{"formula": "In2Zn3Pt2", "sg": "P6_3/mmc, #194", "xc": "DFT (r2SCAN)", "unit-cell volume [Å³]": 253.5, "number of formula units Z": 2}
{"formula": "OsTl2Br6", "sg": "Fm-3m, #225", "xc": "DFT (r2SCAN)", "unit cell volume [Å³]": 1094, "number of atoms in the cell": 36, "volume per atom [Å³]": 30.39}
{"formula": "W6Ge", "sg": "C2/m", "xc": "DFT (r2SCAN)", "conventional cell volume (Z = 4) [Å³]": 464.8, "volume per atom [Å³]": 16.60}
{"formula": "Na6OSI2", "sg": "Fm-3m, #225", "xc": "MACE-MPA-0 (machine-learned potential)", "unit cell volume (Z = 4) [Å³]": 994.9}
{"formula": "Hg3BeS2Se2", "sg": "R3m, #160", "xc": "PET-MAD-S 1.6+D3(BJ) (machine-learned potential)", "unit cell volume (hexagonal axes, 24 atoms) [Å³]": 580.0}
{"formula": "Ga3Ni2Sr", "sg": "P6/mmm, #191", "xc": "BLYP", "unit cell volume [Å³]": 109.3, "number of atoms in the cell": 6}
{"formula": "Fe2PBi", "sg": "P-6m2", "xc": "DFT-PBE", "remark": "doubtful", "cell volume (4 atoms) [Å³]": 63.06}
{"formula": "rock salt europium monoselenide", "xc": "DFT-PBE", "cell volume (8 atoms) [Å³]": 228.0, "volume per atom [Å³]": 28.50}
{"formula": "HfTi3Si4", "sg": "Pmc21", "xc": "PET-MAD-S 1.6 (machine-learned potential)", "conventional cell volume (16 atoms) [Å³]": 246.4, "volume per atom [Å³]": 15.40}
{"formula": "ZnCdSe2", "sg": "R3m, #160", "xc": "r2SCAN+D3(BJ)-ATM", "cell volume (hexagonal axes) [Å³]": 304.5, "number of formula units Z": 3}
{"formula": "ZnAuHfMg", "sg": "F-43m, #216", "xc": "MS-PBEl", "volume of the unit cell (Z = 4) [Å³]": 283.0}
{"formula": "(HNO3)2(Cl2)", "sg": "P-1", "xc": "r2SCAN+D4", "conventional cell volume (Z = 1) [Å³]": 169.8, "volume per atom [Å³]": 14.15}
{"formula": "Zn2YLaCa2", "sg": "Pm, #6", "xc": "hybrid DFT (HSE06)", "volume of the unit cell (6 atoms) [Å³]": 182.3}
{"formula": "ZnPd3BaSi4", "sg": "Cmcm, #63", "xc": "r2SCAN+rVV10", "volume of the conventional unit cell (Z = 4) [Å³]": 639.7}
{"formula": "NbN", "sg": "I41md", "xc": "SevenNet-l3i5 (machine-learned potential)", "unit cell volume [Å³]": 88.59, "number of formula units Z": 4}
{"formula": "PrCOB", "sg": "Cm, #8", "xc": "r2SCAN+rVV10", "cell volume [Å³]": 456.8, "number of atoms in the cell": 36}
{"formula": "FeMnGe", "sg": "Pnma, #62", "xc": "DFT (r2SCAN)", "unit cell volume (12 atoms) [Å³]": 155.3}
{"formula": "MnClF", "sg": "Pmmn, #59", "xc": "r2SCAN+rVV10", "unit cell volume (Z = 2) [Å³]": 111.4, "volume per atom [Å³]": 18.57}
{"formula": "Zn2CdMgTe4", "sg": "P-42m, #111", "xc": "DFT (r2SCAN)", "cell volume [Å³]": 251.6, "number of formula units Z": 1, "volume per atom [Å³]": 31.45}
{"formula": "GeAs3", "sg": "Im-3m, #229", "xc": "DFT-PBE", "unit cell volume (Z = 2) [Å³]": 161.7, "volume per atom [Å³]": 20.21}
{"formula": "ABW-type FeCsSiO4", "xc": "r2SCAN+U", "cell volume (Z = 4) [Å³]": 486.6, "volume per atom [Å³]": 17.38}
{"formula": "Ru4Ta3", "sg": "Pnma, #62", "xc": "DFT (r2SCAN)", "unit cell volume [Å³]": 434.6, "number of atoms in the cell": 28, "volume per atom [Å³]": 15.52}
{"formula": "GaScBa", "sg": "P-62m, #189", "xc": "DFT-PBEsol", "unit cell volume [Å³]": 255.9, "number of formula units Z": 3}
{"formula": "GeCrTe3", "sg": "R-3, #148", "xc": "PBE+D3(BJ)", "cell volume (hexagonal axes, Z = 6) [Å³]": 794.7}
{"formula": "RhInAg2O4", "sg": "P-31m, #162", "xc": "hybrid DFT (HSE06)", "unit cell volume (Z = 3) [Å³]": 328.1}
{"formula": "sodium thiochromite", "sg": "C2/m, #12", "xc": "DFT-PBE", "unit cell volume (8 atoms) [Å³]": 143.5, "volume per atom [Å³]": 17.94}
{"formula": "Ru3YLa2Si6", "sg": "C2/m, #12", "xc": "hybrid DFT (HSE06)", "unit-cell volume [Å³]": 445.9, "number of atoms in the cell": 24}
{"formula": "ordered InAs0.6P0.4", "sg": "Imm2, #44", "xc": "r2SCAN+rVV10", "conventional cell volume [Å³]": 540.4, "number of atoms in the cell": 20}
{"formula": "CdNi3", "sg": "P6_3/mmc, #194", "xc": "DFT-PBEsol", "cell volume V (8 atoms) [Å³]": 99.08, "volume per atom [Å³]": 12.38}
{"formula": "RePbS2Se2", "sg": "P3m1, #156", "xc": "rev-vdW-DF2", "unit cell volume [Å³]": 135.9, "number of formula units Z": 1, "volume per atom [Å³]": 22.66}
{"formula": "V2InN", "sg": "R3m", "xc": "PET-OMAD-S (machine-learned potential)", "volume of the conventional unit cell (hexagonal axes, Z = 3) [Å³]": 154.2, "volume per atom [Å³]": 12.85}
{"formula": "Ni6Y12P", "sg": "Im-3, #204", "xc": "DFT (r2SCAN)", "cell volume V [Å³]": 897.6, "number of formula units Z": 2}